Calculated properties

| formula | symmetry | system | functional | energy of a vacancy of Cd with the RPA's correction [eV] |
|---|---|---|---|---|
| chalcopyrite CdSiAs2 | I-42d | neutral Cd vacancy | r2SCAN+rVV10 with the RPA's correction | 2.33 |